Calculated properties

* Ni6O7 (P-1): r²SCAN+U energy separation to the next valence band of the same spin 0.14 eV
* C$_4$H$_8$O$_8$V (#41): r²SCAN+U+rVV10 energy separation to the next valence band of the same spin 0.00 eV, splitting between the highest spin-up and highest spin-down valence states 1.60 eV
* Ca2Y3NpN6 (C2/m): DFT-r2SCAN energy separation to the next valence band of the same spin 0.36 eV
* MnGe$_2$I$_6$ (#162): r²SCAN+U+rVV10 energy separation to the next valence band of the same spin 0.00 eV
* TlSc$_2$I$_6$ (#12): r²SCAN+rVV10 energy separation to the next valence band of the same spin 2.01 eV
* Li$_4$FeWTe$_2$O$_{12}$ (#1): r²SCAN+U energy separation to the next valence band of the same spin 1.54 eV
* FrFeMo$_2$O$_8$ (#147): r²SCAN+U energy separation to the next valence band of the same spin 0.01 eV
* Ba$_2$PrRuO$_6$ (#12): DFT-r2SCAN energy separation to the next valence band of the same spin 0.15 eV
* Sr2TaMoO6 (I4/m): r²SCAN+U energy separation to the next valence band of the same spin 0.27 eV
* KHgF$_6$ (#2): DFT-r2SCAN energy separation to the next valence band of the same spin 0.46 eV
* RbKFeO$_3$ (#2): r²SCAN+U energy separation to the next valence band of the same spin 0.25 eV
* C$_{12}$H$_{22}$CoO$_6$ (#2): r²SCAN+rVV10 energy separation to the next valence band of the same spin 0.30 eV, splitting between the highest spin-up and highest spin-down valence states 0.40 eV
* KPu$_2$Br$_5$ (#71): r²SCAN+rVV10 energy separation to the next valence band of the same spin 0.00 eV
* C$_8$H$_9$CuF$_8$N$_4$Sb (#129): r²SCAN+rVV10 energy separation to the next valence band of the same spin 0.07 eV
* Ba$_2$Cu$_2$FeF$_{12}$ (#2): r²SCAN+U energy separation to the next valence band of the same spin 1.21 eV
* KIn2F8 (C2/m): DFT-r2SCAN energy separation to the next valence band of the same spin 0.03 eV, splitting between the highest spin-up and highest spin-down valence states 0.02 eV
* BaNi$_2$Sn$_2$O$_7$ (#139): r²SCAN+U energy separation to the next valence band of the same spin 0.00 eV
* Ce$_3$FeInS$_7$ (#173): DFT-r2SCAN energy separation to the next valence band of the same spin 0.00 eV, splitting between the highest spin-up and highest spin-down valence states 0.05 eV
* LiCmSe$_2$ (#141): DFT-r2SCAN energy separation to the next valence band of the same spin 0.00 eV
* AgFeP$_2$O$_7$ (#14): r²SCAN+U energy separation to the next valence band of the same spin 0.00 eV
* K$_3$Sc$_3$NpS$_8$ (#166): r²SCAN+rVV10 energy separation to the next valence band of the same spin 0.21 eV
* SrMn2P2 (I4/mmm): DFT-r2SCAN energy separation to the next valence band of the same spin 0.14 eV
* Mn(SCN)$_2$·4H$_2$O (#14): r²SCAN+rVV10 energy separation to the next valence band of the same spin 0.55 eV
* AgMn(IO$_3$)$_4$ (#2): r²SCAN+rVV10 energy separation to the next valence band of the same spin 0.01 eV
* TlMnBr$_3$ (#62): r²SCAN+U+rVV10 energy separation to the next valence band of the same spin 0.01 eV
* KNaTcBr$_6$ (#163): r²SCAN+rVV10 energy separation to the next valence band of the same spin 0.00 eV
* Cs$_2$CuCmCl$_6$ (#225): r²SCAN+rVV10 energy separation to the next valence band of the same spin 0.00 eV
* Ca$_2$ThNpAs$_4$ (#10): r²SCAN+rVV10 energy separation to the next valence band of the same spin 0.02 eV
* RbLiCoCl4 (P21/m): r²SCAN+U+rVV10 energy separation to the next valence band of the same spin 0.12 eV
* NiSn$_2$F$_6$ (#147): r²SCAN+U+rVV10 energy separation to the next valence band of the same spin 0.04 eV
* RbCm(SO$_4$)$_2$ (#13): DFT-r2SCAN energy separation to the next valence band of the same spin 0.00 eV
* La$_2$MgWO$_6$ (#2): r²SCAN+U energy separation to the next valence band of the same spin 0.02 eV